Calculated properties

[r2SCAN+rVV10] rhombohedral HgMo₂Te₄ in #166: magnetic moment = 0.00 μB/formula unit